With r²SCAN, we obtain for tetragonal Cu-Pd-Ga compound Cu2PdGa in P4/mmm (remark: metallic, and in good metals electrons carry most of the heat) a bulk over shear modulus of 3.65, a longitudinal sound speed of 4.76 km/s, a transverse sound speed of 2.13 km/s, a mean sound speed of 2.40 km/s, a Debye temperature of 304 K and a minimum lattice thermal conductivity of 0.91 W/(m K).